wolframite-type magnesium tungstate, substitutional C on the O site, 4g (0.28, 0.39, 0.06) by r2SCAN with HSE06 band edges (remark: further charges may be stable) → trap level E_t − E_v (4+/2+) 2.26 eV, trap depth E_c − E_t (4+/2+) 2.58 eV
In0.5Ga0.5As/In0.4375Al0.5625As interface, pseudomorphic on InP(001) by HSE06 with spin–orbit coupling → band offset CBM(second layer) − CBM(first layer) 0.582 eV, band offset VBM(first layer) − VBM(second layer) 0.294 eV, computed E_g(first layer) 0.652 eV, computed E_g(second layer) 1.53 eV
m-hafnium oxide, N–Li complex (N_{O}–Li_{i}) by PBE0 → metastable trap level E_t − E_v (2+/1+) 1.83 eV, metastable trap level E_t − E_v (1+/0) 1.81 eV, metastable trap level E_t − E_v (0/1-) 6.06 eV
NiPt0.75Fe0.25 [P4/mmm], randomly mixed alloy by r²SCAN → enthalpy of mixing -29.0 meV/atom, regular-solution interaction parameter -0.309 eV per shared site, spin magnetisation per atom 0.94 Bohr magnetons per atom, mass density 14.29 g/cm3, V/V_Vegard − 1 0.9 %
C14H10O2N2Cl2 [P-1] by HSE06 → computed E_g 3.99 eV
Zr4AsTe5 [C2/m] by r2SCAN+rVV10 → computed E_g 0.00 eV
Fe3CoPtNi3 intermetallic [P4mm] by v2-sregTM → density of states N(E) averaged over approximately E_F ± 0.4 eV 0.830 states/eV per atom, spin polarization around the Fermi energy -41.64 %, maximum local spin moment 2.759 μB
HfHg3O2F6 [R-3m] by r2SCAN+rVV10 → in-plane (ab) electron effective mass 0.30 m0, effective mass of electrons along the crystallographic c axis 0.67 m0
EuKP4O12 [P2_1] by r²SCAN → bulk modulus K 50 GPa
YCoRhGe2 [I-4m2] by r²SCAN → bulk modulus K 127 GPa
Ge2H12B2N2 [P21/c] by HSE06+BSE → binding energy of the lowest Q = 0 exciton 0.932 eV, refractive index at 589 nm including excitonic effects 1.944
zincblende cadmium telluride, interstitial Mo diffusion, +1 charge state, unpaired electrons: 5 by RPA+ on r2SCAN's orbitals (remark: this method missed its lab check) → three-dimensional diffusion barrier 0.25 eV
half-Heusler SnPdHf [F-43m], T/K = 600 by r²SCAN → phonon frequency at 50% of cumulative κ_lat (grain size 100 nm) 83 cm-1, phonon frequency at 90% of cumulative κ_lat (grain size 100 nm) 142 cm-1
Ca2Zn intermetallic [I4/mmm] by r²SCAN → minimum Ca–Zn interatomic distance 3.16 Å
WBSe3 [P3m1] by DD-r2SCANH with spin-orbit coupling → computed E_g 1.70 eV
GeNb2Te2Se2 [P2_1/c] by HSE06 → computed E_g 0.18 eV
BiAgOF2 [Cmcm] by r2SCAN shifted to the HSE06 gap → refractive index extrapolated to infinite wavelength 2.02, ε_∞ 4.09, RI at 589 nm 2.09, long-wavelength Δn 0.145, refractive-index anisotropy at 589 nm 0.174, direct absorption edge (α = 1 μm⁻¹) 3.23 eV
Zr4CoP (zirconium cobalt phosphide) [P4/mcc] by r²SCAN → principal component of the electric field gradient at the zirconium site 4.84 ×10²¹ V/m², Zr quadrupolar asymmetry parameter η_Q 0.53, magnitude of e²qQ/h at the Zr site 20.6 MHz, Zr NQR frequency ν_NQR (highest line) 5.89 MHz, principal component of the electric field gradient at the cobalt site -0.87 ×10²¹ V/m², Co quadrupolar asymmetry parameter η_Q 0.00
Ca3Mg2Al7 intermetallic [R-3m] by r²SCAN → enthalpy of formation -0.25 eV atom⁻¹
Ni2Ba2As2N [C2/m] by r²SCAN → enthalpy of formation -0.76 eV atom⁻¹
YMnInSe3 (yttrium manganese indium selenide) [P2_1/m] by r2SCAN+rVV10 → c_v at 298 K 0.291 J/g·K
SrSbAsO6 [P312], neutral F interstitial, 27 atoms per supercell, pure elements as reference by HSE06 → formation energy E_f 0.53 eV
Sc3VFe5 intermetallic [R-3m], u: 6.1, double counting: fixed, bands: pbesol, kelvin: 600 by PBEsol+DMFT at 600 K with U = 6.1 eV and a fixed double counting → proportion of states on the magnetic ions at the poorer edge of the DMFT band gap, defined as 0 if the gap is absent or set by a broad band 0.00 %
Mo(110) (Im-3m) deposited on SrO(100) (Fm-3m), fit 2 by r2SCAN+rVV10 → minimum atom–atom distance between film and substrate 2.00 Å, interfacial dipole energy 3.39 eV